Simulation summary

SmFeSb3 (space group Pbcm) | r2SCAN | energy above the ground-state hull: 54 meV atom⁻¹ | density of states at the Fermi energy: 0.38 per eV per atom | Sommerfeld constant without mass enhancement: 4.50 mJ/(mol K²) | density: 7.79 g/cm3 | net magnetic moment excluding 4f moments: 0.00 μB per formula unit
AlCGaY2 (space group P4/mmm) | r2SCAN | energy above the ground-state hull: 75 meV atom⁻¹ | cohesive energy: 5.00 eV/atom | density of states at the Fermi energy: 0.22 per eV per atom | Sommerfeld constant without mass enhancement: 2.60 mJ/(mol K²) | density: 4.94 g/cm3
Ti3MoAl2 (space group P-3m1), (10-10) surface, 3.9 Å film | PBEsol+DMFT | Sommerfeld parameter γ: 27.882 mJ/(mol K²)
Ge2NiYZn (space group F222) | PBEsol+DMFT | Sommerfeld parameter γ: 2.955 mJ/(mol K²)
amorphous In38Al23Si20Sn19 oxide | r²SCAN+rVV10 (remark: a learned potential made the glass) | vibrational entropy S_vib at 300 K: 2.16 k_B per atom | zero-point energy (ZPE): 78.1 meV atom⁻¹
HfIrCu (space group Cmcm) | r2SCAN | energy above the ground-state hull: 27 meV atom⁻¹ | cohesive energy: 6.47 eV/atom | density of states at the Fermi energy: 0.58 per eV per atom | Sommerfeld constant without mass enhancement: 4.08 mJ/(mol K²) | density: 14.97 g/cm3 | E_form (SOC): -0.675 eV/atom
As4Mg2Ra3 (space group C2/m) | r²SCAN+rVV10 | energy above the ground-state hull: 4 meV atom⁻¹ | cohesive energy: 3.43 eV/atom | density of states at the Fermi energy: 0.04 per eV per atom | Sommerfeld constant without mass enhancement: 0.90 mJ/(mol K²) | density: 6.07 g/cm3 | E_form (SOC): -1.112 eV/atom
RuGe (space group P63/mmc), started as NiAs type | PBEsol+DMFT | Sommerfeld parameter γ: 4.446 mJ/(mol K²)
ZnAlON (space group R3m) | r²SCAN, harmonic, at constant volume | r2SCAN harmonic phonon heat capacity at 298 K: 69.2 J/(mol K)
Co2LaPt3 (space group Cmmm) | PBEsol+DMFT | Sommerfeld parameter γ: 81.54 mJ/(mol K²)
Ag2In2Se3Te (space group C2) | r²SCAN+rVV10 | constant-volume heat capacity (Cv, 50 K): 95.2 J/(mol K) | constant-volume heat capacity (Cv, 100 K): 152.8 J/(mol K) | constant-volume heat capacity (Cv, 200 K): 184.8 J/(mol K) | constant-volume heat capacity (Cv, 298 K): 192.8 J/(mol K) | constant-volume heat capacity (Cv, 600 K): 197.6 J/(mol K) | constant-volume heat capacity (Cv, 1000 K): 199.2 J/(mol K)
La3Ni4P4 (space group Immm) | r2SCAN | energy above the ground-state hull: 35 meV atom⁻¹ | cohesive energy: 5.17 eV/atom | density of states at the Fermi energy: 0.44 per eV per atom | Sommerfeld constant without mass enhancement: 11.6 mJ/(mol K²) | density: 6.76 g/cm3